Simulation summary

At the r2SCAN level, Y2Pt3CuGa4 in P-4m2 shows a σ_abs/V for a small spherical nanoparticle in water at λ = 400–700 nm of 26 μm²/μm³ and a σ_abs/V for a small spherical nanoparticle in water at λ = 700–1350 nm of 4.6 μm²/μm³.
According to r2SCAN, the SiGe(110)/IrO2 interface has an interfacial energy σ of -4.75 J/m2.